Simulation summary

## MgAg2SnTe4 (P-42m, No. 111)
r²SCAN results
volume of the unit cell: 268.3 Å³
number of formula units Z: 1

## EuBe2P2 (P-3m1)
r²SCAN results
volume of the unit cell (Z = 1): 83.15 Å³

## CuSn2 (I4/mcm, No. 140)
r²SCAN results
volume of the unit cell (12 atoms): 249.4 Å³

## CsSc2PaS4 (P63/mmc, No. 194)
r²SCAN results
volume of the unit cell: 354.6 Å³
number of formula units Z: 2

## KTlSeO3 (P-3m1, No. 164)
r²SCAN results
volume of the unit cell: 234.5 Å³
number of formula units Z: 2

## ordered In0.4Al0.6P0.4As0.6 (R3m, No. 160)
PBE results
volume of the unit cell (hexagonal axes, 30 atoms): 739.3 Å³

## HfZr2Ta5Si4 (Cmm2, No. 35)
MACE-MPA-0 (machine-learned potential) results
volume of the unit cell (24 atoms): 412.7 Å³

## ScTaAs2Cl2 (P2/m, No. 10)
PBE+D3(BJ) results
volume of the unit cell: 122.6 Å³
number of formula units Z: 1

## NH4Cl (P-43m, No. 215)
MS2 results
volume of the unit cell (6 atoms): 56.58 Å³
volume per atom: 9.430 Å³

## Rb2CdHfTe4 (P-6m2)
PBE results
volume of the unit cell (8 atoms): 343.9 Å³
volume per atom: 42.99 Å³

## MoTe6O6F30 (P-1, No. 2)
r2SCAN+D4 results
volume of the unit cell: 591.2 Å³
number of formula units Z: 1

## ZrAuAl (F-43m, No. 216)
r²SCAN results
volume of the unit cell: 249.1 Å³
number of atoms in the cell: 12

## Ga3Al2As5 (I-4m2, No. 119)
PBEsol results
volume of the unit cell: 455.7 Å³
number of formula units Z: 2

## ZnScNpO6 (P-31c)
r²SCAN results
volume of the unit cell (Z = 2): 218.9 Å³

## HfMo2 (Fd-3m, No. 227)
r²SCAN results
volume of the unit cell (Z = 8): 430.8 Å³

## CsCl-type CuTi
MACE-MPA-0 (machine-learned potential) results
volume of the unit cell: 29.19 Å³
number of formula units Z: 1

## Y5GaTe4 (I4/m)
r2SCAN+rVV10 results
volume of the unit cell: 570.0 Å³
number of formula units Z: 2
volume per atom: 28.50 Å³

## low quartz (SiO2)
Tersoff (force field) results
volume of the unit cell (9 atoms): 123.6 Å³
volume per atom: 13.74 Å³

## wurtzite ZnSe (P63mc, No. 186)
PET-MAD-S 1.6+D3(BJ) (machine-learned potential) results
volume of the unit cell: 89.54 Å³
number of formula units Z: 2

## Sc3SiTeSe (Imm2, No. 44)
PBEsol results
remark: doubtful: it relaxed to a cell whose proportions differ from the given one's by over 8%
volume of the unit cell: 256.0 Å³
number of formula units Z: 2

## A15 V3Si
PBEsol results
volume of the unit cell: 100.5 Å³
number of atoms in the cell: 8
volume per atom: 12.56 Å³

## AlAsO4 (Fd-3m, No. 227)
r²SCAN results
volume of the unit cell: 500.5 Å³
number of atoms in the cell: 48

## takedaite (Ca3(BO3)2)
r2SCAN0 results
volume of the unit cell (hexagonal axes): 750.4 Å³
number of atoms in the cell: 66

## GeSiO4 (P321)
PBEsol results
volume of the unit cell: 201.1 Å³
number of formula units Z: 2

## Hf2SnSTe4Se (P1, No. 1)
rVV10 results
volume of the unit cell (Z = 1): 276.3 Å³

## NbAsO5 (P4/n, No. 85)
r2SCAN+rVV10 results
volume of the unit cell: 171.9 Å³
number of formula units Z: 2

## Rh3IrBiSb3 (Pm, No. 6)
r²SCAN results
volume of the unit cell (8 atoms): 153.8 Å³
volume per atom: 19.22 Å³

## TaRuN2 (Pmma, No. 51)
PBEsol results
volume of the unit cell: 80.09 Å³
number of atoms in the cell: 8

## SrHfO3 (P4/mbm, No. 127)
PET-MAD-S 1.6+D3(BJ) (machine-learned potential) results
volume of the unit cell (10 atoms): 135.7 Å³

## NiCo3S4 (R3m, No. 160)
r2SCAN+rVV10 results
volume of the unit cell (hexagonal axes): 352.3 Å³
number of formula units Z: 3

## SnGeO4 (Cmmm, No. 65)
PET-MAD-S 1.6+D3(BJ) (machine-learned potential) results
volume of the unit cell: 127.3 Å³
number of formula units Z: 2

## BeSiF6 (Imm2, No. 44)
r2SCAN0 results
volume of the unit cell: 177.8 Å³
number of atoms in the cell: 16
volume per atom: 11.11 Å³